DFT results

Formula & Space group & Method & Result \\
\hline
GeSi7 & Amm2 & GFN1-xTB (tight binding) & unit-cell volume 356.3 Å³; number of atoms in the cell 16 \\
Ruddlesden–Popper KLaTiO4 & - & PBEsol & unit-cell volume (Z = 2) 195.6 Å³ \\
YLuLa6O2 & Pmma & MACE-MPA-0 (machine-learned potential) & unit-cell volume 556.0 Å³; number of atoms in the cell 20; volume per atom 27.80 Å³ \\
ScCr3Se4S2 & C2/m & r²SCAN+rVV10 & unit-cell volume 400.8 Å³; number of formula units Z 2; volume per atom 20.04 Å³ \\
zinc monosulfide (ZnS) & P3m1 & MACE-MPA-0 (machine-learned potential) & unit-cell volume 323.6 Å³; number of formula units Z 8; volume per atom 20.22 Å³ \\
tantalum(III) nitride (TaN) & P6_3mc & PBEsol & unit-cell volume (Z = 2) 51.21 Å³; volume per atom 12.80 Å³ \\
Na2AuH3 & I-4m2 & r²SCAN & unit-cell volume 169.7 Å³; number of formula units Z 2 \\
Sr4Au3Sb & I4/mmm & r²SCAN & unit-cell volume 466.8 Å³; number of formula units Z 2 \\
CaP6 & Pm-3m & MACE-MPA-0 (machine-learned potential) & unit-cell volume 173.8 Å³; number of formula units Z 1; volume per atom 24.82 Å³ \\
Mn2FeWO6 & P1 & r²SCAN+U & unit-cell volume (10 atoms) 113.3 Å³; volume per atom 11.33 Å³ \\
gold (Au) & Fm-3m & PBE & unit-cell volume 71.82 Å³; number of atoms in the cell 4; volume per atom 17.96 Å³ \\
dhcp cobalt metal & P6_3/mmc & PBE & unit-cell volume (4 atoms) 43.41 Å³; volume per atom 10.85 Å³ \\
cobalt monotelluride (CoTe) & P6_3/mmc & PBEsol & unit-cell volume 66.81 Å³; number of formula units Z 2 \\
TiRh2Al & I4/mmm & r²SCAN & unit-cell volume (8 atoms) 112.2 Å³ \\
BaPb2 & Pnma & PBEsol & unit-cell volume 853.8 Å³; number of formula units Z 8 \\
Sr2MgWO6 & I4/m & r²SCAN & unit-cell volume (20 atoms) 247.4 Å³ \\